First-principles data

We ran r²SCAN+rVV10 on triclinic C24H24O18Yb2 (P-1) and found that its atomic volume is 9.7 A^3/atom.
When rhombohedral sodium copper fluoride Na6CuF12 (R-3) is calculated with hybrid DFT (HSE06), the computed band gap is 2.69 eV.
We ran DFT (r2SCAN) on orthorhombic Ag4ScSr2YZn2 (C222) and found that its min. optical phonon freq. at Γ (imag. as negative) is 21.77 1/cm.
When trigonal Ba2Cd2O2SeTe (P3m1) is calculated with r²SCAN+rVV10, the electron band mass is 0.25 mₑ.
We ran DFT (r2SCAN) on tetragonal Ti-Fe-Au compound Ti5Fe4Au (P4/mmm) and found that its ΔEf is -0.25 eV per atom.
When the (001) surface of Ce4Ni6Al23 (C2/m) (ending in 2 Al over Al) is calculated with DFT (r2SCAN), the mean tensile surface stress (τ11 + τ22)/2 is 2.6 N/m.
When the junction between In0.1875Al0.5Ga0.3125Sb and AlAs0.5Sb0.5 on In0.9375Al0.0625As(001) is calculated with HSE06+SOC, the CBO (AlAs0.5Sb0.5 relative to In0.1875Al0.5Ga0.3125Sb) is -0.266 eV, the VBO (In0.1875Al0.5Ga0.3125Sb relative to AlAs0.5Sb0.5) is 0.561 eV, the computed band gap Eg of In0.1875Al0.5Ga0.3125Sb is 1.094 eV and the computed band gap Eg of AlAs0.5Sb0.5 is 1.389 eV.
We ran r²SCAN+U on monoclinic aluminum tungsten oxide AlWO4 (C2/m) and found that its Al–O nearest-neighbor distance is 1.89 Å and its W–O nearest-neighbor distance is 1.91 Å.
We ran r²SCAN+rVV10 on non-crystalline Al-Hf-O-N (cation ratio Al:Hf = 80:20, N/(N+O) = 0.5) (remark: a learned potential made the glass) and found that its isochoric specific heat capacity from harmonic phonons at 100 K is 0.150 J g⁻¹ K⁻¹, its isochoric specific heat capacity from harmonic phonons at 150 K is 0.256 J g⁻¹ K⁻¹, its isochoric specific heat capacity from harmonic phonons at 200 K is 0.351 J g⁻¹ K⁻¹, its isochoric specific heat capacity from harmonic phonons at 250 K is 0.429 J g⁻¹ K⁻¹, its isochoric specific heat capacity from harmonic phonons at 300 K is 0.491 J g⁻¹ K⁻¹ and its isochoric specific heat capacity from harmonic phonons at 400 K is 0.575 J g⁻¹ K⁻¹.
When monoclinic yttrium cobalt fluoride Y2CoF8 (C2/m) is calculated with hybrid DFT (HSE06), the high-frequency relative permittivity is 2.31, the index of refraction (n) is 1.52, the Δn is 0.047, the R (below Eg) is 0.043 and the clamped-ion polarisability is 10.5 Å³ per formula unit.
We ran DFT (r2SCAN) on hexagonal Ti-Ru-Ga compound Ti2RuGa3 (P6_3/mmc) and found that its ΔEf is -0.50 eV per atom.
We ran DFT (r2SCAN) on Ba2SrBiO6 (P-31c) and found that its spontaneous magnetization is 0.060 T and its P(EF) is -100 %.
When hexagonal Ta-Ni-Zn compound Ta2Ni3Zn (P6_3/mmc) is calculated with DFT (r2SCAN), the Ta spin moment magnitude (with SOC) is 0.37 μ_B, the Ni spin moment magnitude (with SOC) is 0.27 μ_B and the total ms (with SOC) is 1.76 μB per formula unit.
When triclinic C12H19BiCl2N2 (P-1) is calculated with r²SCAN+rVV10, the main component Vzz of the EFG tensor at Bi is -131 ×10²¹ V/m², the EFG asymmetry parameter η at the Bi site is 0.08, the magnitude of e²qQ/h at the Bi site is 1341 MHz and the highest-frequency Bi NQR line is 223 MHz.
We ran DFT (r2SCAN) on orthorhombic thallium zinc aluminum fluoride TlZnAlF6 (Imma) and found that its ΔEf is -3.05 eV per atom.
When monoclinic rubidium lead thorium selenide Rb2PbThSe4 (P2/m) is calculated with r²SCAN+rVV10, the mean on-site interatomic force constant (IFC) for Rb is 33 N/m, the mean on-site interatomic force constant (IFC) for Pb is 55 N/m, the mean on-site interatomic force constant (IFC) for Th is 157 N/m and the mean on-site interatomic force constant (IFC) for Se is 73 N/m.
When Rb3AuO(110) (Pm-3m) grown on CaTe(100) (Fm-3m) is calculated with r²SCAN+rVV10, the separation work is 0.22 J m-2, the d_min (film–substrate) is 3.51 Å and the potential step due to the interface dipole is -1.30 eV.
We ran DFT (r2SCAN) on orthorhombic CdCu2S2Se2Si (Fmm2) and found that its energy above the ground-state hull is 15 meV atom⁻¹, its energy of cohesion is 3.61 eV per atom and its mass per unit volume is 4.92 g/cm^3.
When tetragonal Cr-Ir-Pt compound CrIr2Pt (P4/mmm) is calculated with DFT (r2SCAN), the site-projected magnetic moment of Cr is 2.58 μ_B, the site-projected magnetic moment of Ir is -0.27 μ_B and the site-projected magnetic moment of Pt is -0.11 μ_B.
When the SrZrN2(10-14) (R-3m)/Tm2O2S(0001) (P-3m1) interface is calculated with r²SCAN+rVV10 with HSE06 band edges (remark: 4f levels left out), the VBO (SrZrN2 relative to Tm2O2S) is 1.14 eV and the CBO (SrZrN2 relative to Tm2O2S) is -1.85 eV.
When electrons in Lu4Zr3O12 (P1) is calculated with r²SCAN+SOC, the maximum PF/τ at 300 K is 7.9 ×10¹⁰ W/(m K² s), the maximum PF/τ at 600 K is 8.9 ×10¹⁰ W/(m K² s) and the maximum PF/τ at 900 K is 9.6 ×10¹⁰ W/(m K² s).
We ran r²SCAN+SOC on electron carriers in monoclinic silver zinc gallium selenide AgZnGaSe3 (Cm) (remark: The undoped crystal's own electrons and holes change the coefficient by 10 μV/K or more up to 10¹⁸ per cm³ at 900 K, and the second set's often at heavier doping and lower temperature too. Those values hang on the gap, and on giving electrons and holes the same relaxation time. r2SCAN usually makes a gap too narrow. HSE06 gives these bands a gap of 1.14 eV) and found that its Seebeck coefficient S at T = 900 K and doping concentration 1e+18 cm⁻³ is -262 μV K⁻¹, its Seebeck coefficient S at T = 900 K and doping concentration 1e+19 cm⁻³ is -184 μV K⁻¹ and its Seebeck coefficient S at T = 900 K and doping concentration 1e+20 cm⁻³ is -76 μV K⁻¹.
When trigonal Mo2S2Te4W (P3m1) is calculated with r²SCAN+rVV10, the CIELAB lightness L* is 69, the CIE a* is 7, the CIE b* is -2 and the CIELAB chroma is 7.
When Y4AuSe3 (Cmmm) is calculated with DFT (r2SCAN), the reflectance at 450 nm is 31 %, the reflectance at 550 nm is 38 %, the reflectance at 633 nm is 36 % and the reflectance at 650 nm is 37 %.
When orthorhombic vanadium palladium antimonide V3PdSb4 (Cmcm) (j: 0.5, double counting: fixed, bands: r2scan, kelvin: 600) is calculated with r²SCAN+DMFT at 600 K with J = 0.5 eV and a fixed double counting, the magnetic-ion character at the poorer band edge in DMFT, set to 0 if gapless or if a wide band determines the gap is 0.00 %.
We ran DFT (r2SCAN) on LaCoSi2 (Cmcm) and found that its D(E) averaged from about 0.2 eV below to about 0.2 eV above EF is 0.553 states/eV per atom.
When the (111) surface of CeNiC2 (Amm2) (ending in Ni over Ce and, on the other side, ending in C over C and Ce) is calculated with DFT (r2SCAN), the mean specific surface energy is 1.25 J m-2 and the azimuthally averaged mean surface stress (tensile > 0) is 0.1 N/m.
We ran DFT (r2SCAN) on monoclinic Ge3Ni4Si(100) surface (Pm) (outermost layer Ge, subsurface Ni) and found that its work function φ is 4.69 eV.
We ran DFT (r2SCAN) on rhombohedral Mg-Au compound Mg4Au3 (R-3m) and found that its shear modulus G is 36.5 GPa, its E is 94.0 GPa, its Poisson's ratio (μ) is 0.29, its mass per unit volume is 8.54 g/cm^3, its modulus of hydrostatic compression is 74.2 GPa and its universal anisotropy index A^U is 0.16.
When tetragonal cesium scandium bismuth sulfide Cs2Sc2Bi2S (I4/mmm) is calculated with DFT (r2SCAN) (remark: doubtful: it includes the strain energy of another functional's geometry), the ΔEf is -1.16 eV per atom.
When orthorhombic GeN4PbSi (Imma) (using the SnGeSiN4 cell parameters) is calculated with DFT (r2SCAN), the computed band gap is 0.77 eV.
When rhombohedral magnesium cadmium selenide MgCd4Se5 (R3m) is calculated with r²SCAN+SOC, the a-axis Seebeck coefficient αa (undoped, T = 900 K) is -512 μV K⁻¹ and the Sc (undoped, 900 K) is -686 μV K⁻¹.